ThMgAsN (P4/nmm, #129) | HSEsol | conventional cell volume 156.2 Å³ | number of atoms in the cell 8
Ca2Rh5ZnSi2 (P4/mbm, #127) | r2SCAN meta-GGA | cell volume (Z = 2) 314.6 Å³ | volume per atom 15.73 Å³
Ca2HfZrO6 (P4/mmm, #123) | GGA-PBE | cell volume V 139.8 Å³ | number of atoms in the cell 10 | volume per atom 13.98 Å³
W2Mo2Al3Pt (Cmm2, #35) | GGA-PBEsol | unit cell volume 240.8 Å³ | number of formula units Z 2 | volume per atom 15.05 Å³